Calculated properties

compound, symmetry, case, method, remark, result
TbNi2Ge2, "I4/mmm, no. 139", -, DFT-r2SCAN, -, lattice vibrational free energy at 50 K 30 meV atom⁻¹; lattice vibrational free energy at 100 K 25 meV atom⁻¹; lattice vibrational free energy at 200 K 5 meV atom⁻¹; lattice vibrational free energy at 298 K -26 meV atom⁻¹; lattice vibrational free energy at 600 K -164 meV atom⁻¹; lattice vibrational free energy at 1000 K -406 meV atom⁻¹
ordered HgSi0.25Ge0.75, "R3m, no. 160", -, DFT-HSE06, -, calculated band gap Eg 0.0 eV
ScAlSe2O6F2, "Pm, no. 6", -, optB88-vdW, -, electron band mass 1.65 mₑ
Ta2FeNiSn2, "I-42d, no. 122", -, r2SCAN shifted to the HSE06 gap, -, calculated E_onset − Eg 0.82 eV; direct-transition absorption onset at α = 10 × 10⁴ cm⁻¹ 1.85 eV; α_direct at λ = 589 nm 47 per μm; ideal solar cell efficiency for a 0.5 μm thick absorber with direct absorption only 12.0 %
La3Si3Cl2, C2/m, "(51-2) surface, ending in Cl (out of SiCl) over Si (out of SiCl) and La2Si2Cl", r2SCAN+rVV10, -, directionally averaged tensile surface stress 0.8 N/m
Y3SiTe2(1 3 1) surface, "C2/m, no. 12", -, RPBE, "on (131), next to Si and Y, at a higher saddle than the lowest, with the bond at 1.97 Å", DFT-RPBE transition state energy for dissociative chemisorption of N2 1.05 eV
melt-quenched amorphous Si0.3Ge0.29Se0.22S0.19, -, -, r2SCAN with HSE06's shift, a learned potential made the glass, optical constant n at 1550 nm 3.146
EuV(PO4)2, C2/m, -, r2SCAN+U, -, ΔEf -2.8 eV atom⁻¹